Na4Pa3UN8 in R-3m was studied in r²SCAN, where its E_form equals -1.39 eV/atom.
BaCdPt in P4/nmm was studied in PET-MAD-S 1.6 (machine-learned potential), where its K0 equals 43 GPa.
copper gallium sulfide (101)/strontium titanate (110) was studied in r²SCAN+rVV10, where its work of separation equals 0.594 J m⁻², its shortest interatomic distance across the interface equals 1.84 Å and its interface dipole potential step ΔV equals 0.866 eV.
BSH in P2_1/m (using the BSF cell parameters) was studied in PET-MAD-S 1.6+D3(BJ) (machine-learned potential), where its lowest optical phonon frequency at Γ (imaginary shown as negative) equals 63.72 cm-1.
Within PBEsol+DMFT at 600 K with a fixed double counting, paramagnetic, V2BeP in P2_1/m is found to have a band gap of the paramagnetic state from DMFT of 0.0 eV, a DFT+DMFT mass enhancement factor of 1.30, a DMFT Sommerfeld coefficient Cel/T per formula unit of 7.9 mJ/(mol K²), a highest DMFT-calculated instantaneous local moment along the quantization axis of 1.88 μB and a DMFT long-time local moment along one axis in the paramagnetic state, maximum over sites of 0.20 μB.
Within r²SCAN+rVV10 with HSE06 band edges, the silica(001) (P4_12_12)/magnesium scandium sulfide (100) heterointerface is found to have a valence-band edge of SiO2 above that of MgSc2S4 of -2.77 eV and a conduction-band edge of SiO2 above that of MgSc2S4 of 2.18 eV.
Within r²SCAN+rVV10, Sr2GeSe2S2 in P2_1/m is found to have an electric field gradient Vzz at Ge of 1.70 ×10²¹ V/m², a Ge quadrupolar asymmetry parameter ηQ of 0.10, a Ge NQCC (absolute value) of 8.07 MHz, a max. NQR freq. (Ge) of 1.34 MHz, an electric field gradient Vzz at S of 12.9 ×10²¹ V/m² and a S quadrupolar asymmetry parameter ηQ of 0.07.
Tl6Si5 in R-3c was studied in HSE, where its lowest optical phonon frequency at Γ (imaginary shown as negative) equals 15.62 cm-1.
Y3Mg11 in Immm was studied in r²SCAN, where its wavelength of the reflectance dip equals 660 nm and its R at the reflectance dip equals 58 %.
Within r²SCAN, Sc2IrZn in Fm-3m is found to have an unscreened intraband plasma energy of 4.85 eV, a first (lowest) plasmon energy of 13.80 eV, a total solar absorptance of an opaque surface of 47 %, a visible light transmittance of a 10 nm film of 46 % and an avg. Im ε_inter for λ from 800 to 2500 nm of 28.
Within r²SCAN+U, SrAgNiF6 in P2_1/c (remark: without LO-TO splitting) is found to have a maximum zone-center phonon frequency (no LO-TO splitting) of 467 cm-1.
CH3OSCl in P21/c was studied in r²SCAN+rVV10, where its electric field gradient Vzz at S equals -21.4 ×10²¹ V/m², its S quadrupolar asymmetry parameter ηQ equals 0.66, its S NQCC (absolute value) equals 35.9 MHz, its max. NQR freq. (S) equals 19.2 MHz, its electric field gradient Vzz at Cl equals 29.4 ×10²¹ V/m² and its Cl quadrupolar asymmetry parameter ηQ equals 0.05.
Within r²SCAN, CuAu5Ga2 in Pbam is found to have a D(EF) of 0.26 per eV per atom.
CsSm(SeO3)2 in C2/c was studied in r²SCAN shifted to the HSE06 gap (remark: 4f levels left out), where its photon energy hν at the 1 per micron onset of direct absorption equals 5.57 eV, its calculated E_onset − Eg equals 0.12 eV, its photon energy hν at the 10 per micron onset of direct absorption equals 5.63 eV, its linear absorption coefficient (direct transitions, 589 nm) equals 0.00 per μm and its ideal PCE at 0.5 μm absorber thickness (direct transitions only) equals 0.0 %.
Within HSE06 + spin-orbit coupling, In0.9375Ga0.0625As/Al0.6875Ga0.3125As0.375Sb0.625 on In0.875Al0.125As(001) is found to have a conduction-band edge of Al0.6875Ga0.3125As0.375Sb0.625 above that of In0.9375Ga0.0625As of 1.22 eV, a valence-band edge of In0.9375Ga0.0625As above that of Al0.6875Ga0.3125As0.375Sb0.625 of -0.187 eV, a calculated Eg(In0.9375Ga0.0625As) of 0.322 eV and a calculated Eg(Al0.6875Ga0.3125As0.375Sb0.625) of 1.35 eV.
C9H3Br2NO2S in C2/c was studied in r²SCAN+D3(BJ), where its electron band mass equals 5.99 m_e.
Within r²SCAN+rVV10, Nb3SeBr7 in P3m1 is found to have a hull distance of 0.0 meV atom⁻¹, a cohesive energy of 4.19 eV/atom and a density of 5.37 g/cm³.
Within r²SCAN+U, ZnNiF4 in Cmmm is found to have a calculated minimum direct energy gap of 4.46 eV.
Within r²SCAN, Ra2AmSbO6 in R-3m is found to have an electric field gradient Vzz at Ra of -0.58 ×10²¹ V/m², a Ra quadrupolar asymmetry parameter ηQ of 0.00, an electric field gradient Vzz at Sb of -0.32 ×10²¹ V/m², a Sb quadrupolar asymmetry parameter ηQ of 0.00, a Sb NQCC (absolute value) of 4.22 MHz and a max. NQR freq. (Sb) of 1.26 MHz.
Within r²SCAN, Ga2Al3As4Bi in R3m is found to have a lowest optical phonon frequency at Γ (imaginary shown as negative) of 34.67 cm-1, a mean κ_lat (T = 300 K) of 18.90 W/(m·K), a lattice contribution to the thermal conductivity normal to the c axis at 300 K of 24.22 W/(m·K) and a mean phonon thermal conductivity κph at 300 K, excluding phonon-isotope scattering of 19.09 W/(m·K).
Na2CaPbO4 in P2/m was studied in r²SCAN, where its electron band mass equals 0.36 m_e.
Within r²SCAN, NaPb2IO6 in P2_1/c is found to have an elastic stiffness C11 of 88.3 GPa, an elastic stiffness C12 of 54.5 GPa, an elastic stiffness C13 of 40.5 GPa, an elastic stiffness C22 of 125 GPa, an elastic stiffness C23 of 43.5 GPa and an elastic stiffness C33 of 104 GPa.
ScFeGa3 in Pm-3m was studied in r²SCAN, where its Bader partial charge averaged over Sc sites equals 1.46 e, its Bader partial charge averaged over Fe sites equals -0.27 e and its Bader partial charge averaged over Ga sites equals -0.40 e.
Ti6Nb5Pt in Immm was studied in r²SCAN, where its L* (CIELAB colour) equals 81, its CIELAB red-green coordinate a* equals 1, its CIELAB b* (+ yellow, − blue) equals 4 and its C* (CIELAB color) equals 4.